When Rb4AgCu3F12 [I4/mmm] is calculated with r2SCAN+U, the distance to the convex hull is 10 meV/atom and the D_calc is 4.94 g cm⁻³.